Computed values

Task: estimate the r²SCAN result for Y2Sc4S9 [P-3c1].
Answer: effective mass of conduction electrons within the a–b plane 1.7 m_e and electron effective mass along the c axis 2.6 m_e

Task: estimate the r²SCAN+rVV10 result for C4H4O3N2 [P-1].
Answer: electron effective mass me* at 7° to [01−1] 1.3 m_e, electron effective mass me* at 12° to [111] 3.1 m_e and electron effective mass at 12° from the normal to the bc plane 11 m_e

Task: estimate the r²SCAN result for SrMoO4 [P21/c].
Answer: electron mass 7° off the ab-plane normal 4.0 m_e, electron effective mass me* at 7° from a 8.1 m_e and b-axis electron effective mass 11 m_e

Q: What does r²SCAN+rVV10 give for C5H8N2O [P-1]?
A: The electron mass 13° off the ab-plane normal is 2.1 m_e, the electron effective mass me* at 8° from a is 3.7 m_e and the electron effective mass m* along a direction tilted 22° from the reciprocal axis b* is 8.4 m_e.

Task: estimate the r²SCAN result for In2Sn3S7 [P21/m].
Answer: electron effective mass me* at 2° to [10−1] 0.51 m_e, b-axis electron effective mass 0.60 m_e and electron effective mass me* at 10° to [101] 1.2 m_e

Q: What does r²SCAN give for Ca3SnS4 [P4/mmm]?
A: The effective mass of conduction electrons within the a–b plane is 0.11 m_e and the electron effective mass along the c axis is 10 m_e.

Q: What does r²SCAN give for KLa5S8 [I-4]?
A: The effective mass of conduction electrons within the a–b plane is 0.80 m_e and the electron effective mass along the c axis is 1.3 m_e.

Task: estimate the r²SCAN+rVV10 result for PdGa2Br6Cl2 [C2/m].
Answer: b-axis electron effective mass 2.3 m_e and electron effective mass me* at 6° to [101] 8.5 m_e